DFT results

compound, space group, method, result
NiSb2O4, P42/mbc, r²SCAN+U, modulus of the Ni atomic spin moment with SO coupling 1.70 Bohr magnetons
Fe2Ni2Ir5, C2/m, r2SCAN meta-GGA, modulus of the Fe atomic spin moment with SO coupling 3.15 Bohr magnetons; modulus of the Ni atomic spin moment with SO coupling 0.73 Bohr magnetons
F2Ge2MnTe2, No. 115, r2SCAN meta-GGA, modulus of the Mn atomic spin moment with SO coupling 4.25 Bohr magnetons
Li3Mn4O12Pa, No. 204, r²SCAN+U, modulus of the Mn atomic spin moment with SO coupling 2.60 Bohr magnetons; total spin moment M_spin with spin–orbit coupling (SOC) 11.99 μB per formula unit
Br6Cs3Np, No. 14, r²SCAN+rVV10, modulus of the Np atomic spin moment with SO coupling 3.63 Bohr magnetons; total spin moment M_spin with spin–orbit coupling (SOC) 3.88 μB per formula unit
BaGaO5U, No. 15, r²SCAN+U, modulus of the U atomic spin moment with SO coupling 0.83 Bohr magnetons
HgI6Ni2, No. 162, r²SCAN+U+rVV10, modulus of the Ni atomic spin moment with SO coupling 1.53 Bohr magnetons
AgSiTeO6, C2/c, r2SCAN meta-GGA, modulus of the Ag atomic spin moment with SO coupling 0.49 Bohr magnetons
CsPuSF2, Cmcm, r2SCAN meta-GGA, modulus of the Pu atomic spin moment with SO coupling 4.02 Bohr magnetons; total spin moment M_spin with spin–orbit coupling (SOC) 4.84 μB per formula unit
FeGa3Sn2Y3, No. 189, r2SCAN meta-GGA, modulus of the Fe atomic spin moment with SO coupling 2.19 Bohr magnetons
K2AuPuO6, I4/mmm, r²SCAN+U, modulus of the Pu atomic spin moment with SO coupling 0.95 Bohr magnetons
Ba2AgNpS5, Cmc21, r²SCAN+rVV10, modulus of the Np atomic spin moment with SO coupling 2.25 Bohr magnetons
MnTa2S5, Cmcm, r²SCAN+rVV10, modulus of the Mn atomic spin moment with SO coupling 2.95 Bohr magnetons
Ca2O6TaW, No. 146, r²SCAN+U, modulus of the W atomic spin moment with SO coupling 1.39 Bohr magnetons
AuBr2S2Se4, No. 2, r²SCAN+rVV10, modulus of the Au atomic spin moment with SO coupling 0.30 Bohr magnetons
NaInPu2Cl8, P2/m, r²SCAN+rVV10, modulus of the Pu atomic spin moment with SO coupling 4.52 Bohr magnetons
SnV4Se8, C2/m, r2SCAN meta-GGA, modulus of the V atomic spin moment with SO coupling 1.71 Bohr magnetons
NOPu2, No. 166, r2SCAN meta-GGA, modulus of the Pu atomic spin moment with SO coupling 4.23 Bohr magnetons; modulus of the N atomic spin moment with SO coupling 0.21 Bohr magnetons
GdSb2O4Cl, P4/mmm, r2SCAN meta-GGA, modulus of the Gd atomic spin moment with SO coupling 6.85 Bohr magnetons
Cr5Rh6Pt, Immm, r2SCAN meta-GGA, modulus of the Cr atomic spin moment with SO coupling 2.86 Bohr magnetons; modulus of the Pt atomic spin moment with SO coupling 0.16 Bohr magnetons
Br5ClK2Re, No. 107, r²SCAN+rVV10, modulus of the Re atomic spin moment with SO coupling 1.77 Bohr magnetons
Fe4GaTa, No. 216, r2SCAN meta-GGA, modulus of the Ta atomic spin moment with SO coupling 0.76 Bohr magnetons; modulus of the Fe atomic spin moment with SO coupling 2.30 Bohr magnetons; total spin moment M_spin with spin–orbit coupling (SOC) 7.66 μB per formula unit
CuGdSrTe3, No. 63, r²SCAN+rVV10, modulus of the Gd atomic spin moment with SO coupling 6.99 Bohr magnetons